Calculated properties

Calculations on cubic CoSi(100) deposited on orthorhombic BaZnF4(010) with r2SCAN+rVV10 with HSE06 band edges (remark: this method failed a lab check: a barrier's change between two metals on one substrate) yield a barrier height ΦBn of 1.60 eV and a barrier height ΦBp of 5.56 eV.